Q: What does HSE06 give for MnBaSbF [#129]?
A: The computed energy band gap is 1.55 eV.

Task: estimate the HISS result for CrAu4 [I4/m] (spins parallel).
Answer: computed energy band gap 0.00 eV